Calculated properties

Crystal	Space group	Method	Remark	Result
LiCo$_2$Sn	Fm$\bar{3}$m, no. 225	r²SCAN	-	unit cell volume 216.6 Å³; number of formula units Z 4; volume per atom 13.54 Å³
CsRb2CeCl6	R3	GGA-PBEsol	-	unit cell volume (hexagonal axes) 1153 Å³; number of atoms in the cell 30
LuAsO4	P4/nbm	HSE	-	unit cell volume 134.1 Å³; number of formula units Z 2; volume per atom 11.17 Å³
Ca2FeN2	C2/m	r²SCAN	-	unit cell volume (20 atoms) 312.0 Å³
Sn2Pb7Si	Cm	GGA-PBEsol	-	unit cell volume (20 atoms) 745.7 Å³
In$_4$PbGe$_3$Te$_4$	Pm, no. 6	r2SCAN+D3(BJ)	-	unit cell volume 393.7 Å³; number of atoms in the cell 12; volume per atom 32.81 Å³
BaMnNiAs2	F222	r²SCAN	doubtful	unit cell volume (20 atoms) 428.0 Å³
SrGe$_7$N$_{10}$	Pc, no. 7	r²SCAN	-	unit cell volume 501.5 Å³; number of atoms in the cell 36